We ran r2SCAN+rVV10 on an ε-ZnO₂H₂ (001)/tetragonal MgF₂ (100) junction and found that its work of separation is 1.12 J/m², its shortest distance across is 2.01 Å and its interface dipole is -0.670 eV. When a tetragonal ZnSnAs₂ (101)/tetragonal CdSnAs₂ (101) junction, fit 3 is calculated with r2SCAN+rVV10, the work of separation is 1.41 J/m², the shortest distance across is 2.48 Å and the interface dipole is 0.18 eV. We ran r2SCAN+rVV10 on Cmcm SrSn(111) on Fd-3m NdPt2(110) and found that its work of separation is 2.21 J/m², its shortest distance across is 2.59 Å and its contact potential is -0.20 eV. We ran r2SCAN+rVV10 on a C-type Pr₂O₃ (100)/kesterite Cu₂ZnSnS₄ (100) junction and found that its work of separation is 1.18 J/m², its shortest distance across is 1.85 Å and its interface dipole is -0.172 eV.